Simulation summary

CuAu6Sn [P4/mmm], 119Sn Mössbauer spectrum
functional: DFT (r2SCAN)
δIS (Sn, rel. to CaSnO3 or SnO2): 2.19 mm/s
Sn quadrupole splitting: -0.19 mm/s
EFG tensor eigenvalue Vzz for Sn: 2.27 ×10²¹ V/m²
asymmetry parameter of the electric field gradient at Sn: 0.00

Sn2Y3Zn9 [Immm], 119Sn Mössbauer spectrum
functional: DFT (r2SCAN)
δIS (Sn, rel. to CaSnO3 or SnO2): 1.81 mm/s
Sn quadrupole splitting: -0.91 mm/s
EFG tensor eigenvalue Vzz for Sn: 10.9 ×10²¹ V/m²
asymmetry parameter of the electric field gradient at Sn: 0.23